Calculated properties

KHCO2 [Cmcm] / r2SCAN meta-GGA / net magnetization: 0.0 μ_B/atom
CaCoCuO6Sm [Cm] / r2SCAN meta-GGA (remark: 4f moments left out) / net magnetization: 0.0 μ_B/atom
KLiHfSe3 [Cmcm] / r2SCAN meta-GGA / net magnetization: 0.0 μ_B/atom
CeMn2 [Fd-3m] / r2SCAN meta-GGA / net magnetization: 0.0 μ_B/atom